Calculated properties

GaN by DFT-r2SCAN -> band gap's slope at 300 K (by vibrations at a fixed lattice) -0.29 meV/K, band gap's zero point shift (by vibrations at a fixed lattice) -187 meV, band gap's shift at 300 K (by vibrations at a fixed lattice) -239 meV
GaAlN2 (Pmc21) by DFT-r2SCAN -> band gap's slope at 300 K (by thermal expansion) -0.09 meV/K, band gap's zero point shift (by thermal expansion) -62 meV, band gap's shift at 300 K (by thermal expansion) -71 meV